DFT results

BiRb$_{2}$SbO$_{4}$ in C2 was studied in PBEsol+D3(BJ) (remark: doubtful: it includes the strain energy of another functional's geometry), where its formation energy equals -1.55 eV/atom.
Within BLYP, MoI$_{2}$ in Cmce (remark: it relaxed far from the starting structure) is found to have a formation energy of -0.39 eV/atom. Experiment gives MoI2 (Cmce) a formation enthalpy of -105 kJ/mol, or -0.363 eV/atom.
PbIF in P4/nmm was studied in r²SCAN+rVV10, where its formation energy equals -1.69 eV/atom.
Within GGA-PBEsol, LiNiLa$_{2}$Ge$_{4}$ in Amm2 is found to have a formation energy of -0.76 eV/atom.
Within r²SCAN+rVV10, AgTl$_{3}$Rb$_{2}$Br$_{6}$ in C2/m is found to have a formation energy of -1.17 eV/atom.
GaTiLaGe$_{2}$ in I$\bar{4}$m2 was studied in PET-OMat-S (machine-learned potential), where its formation energy equals -0.58 eV/atom.
In$_{2}$AuSr$_{3}$Ba$_{3}$ in P$\bar{6}$2m was studied in r²SCAN, where its formation energy equals -0.43 eV/atom.
Al$_{2}$SrTe$_{4}$ in I4/m was studied in r²SCAN+rVV10, where its formation energy equals -0.92 eV/atom.